Calculated properties

| formula | space group | case | method | remark | result |
|---|---|---|---|---|---|
| ordered CdTe0.25Se0.75 (100) surface | Pmm2 | Cd2Se2-terminated, with Cd2TeSe beneath, from the bulk band edges | DFT-HSE06 | - | surface electron affinity 4.63 eV |
| RbPb2Br5 | I4/mcm | - | DFT (LDA) | - | formation energy -1.13 eV per atom |
| Sr4CrTaO8 | Cmmm | - | r2SCAN+U | - | nearest neighbours (Ta–O) 1.95 Å; nearest neighbours (Cr–O) 1.96 Å; nearest neighbours (Sr–O) 2.42 Å |
| La2Ni5C3 | P4/mbm | - | DFT-r2SCAN | metallic, and in good metals electrons carry most of the heat | bulk over shear modulus 2.83; longitudinal sound speed 5.50 km/s; transverse sound speed 2.70 km/s; mean sound speed 3.03 km/s; Debye temperature 376 K; minimum lattice thermal conductivity 1.1 W/(m K) |